Computed values

compound & space group & theory & net spin moment (with spin-orbit coupling) [μB per formula unit] \\
\hline
SnRu$_{5}$Ta$_{4}$ & #123 & r2SCAN meta-GGA & 2.35 \\
Bi$_{6}$PbO$_{12}$ & #148 & r2SCAN meta-GGA & 1.87 \\
HgAc$_{2}$IO$_{8}$ & #12 & r2SCAN meta-GGA & 0.98 \\
IrSc$_{6}$Sb$_{2}$ & #189 & r2SCAN meta-GGA & 3.17 \\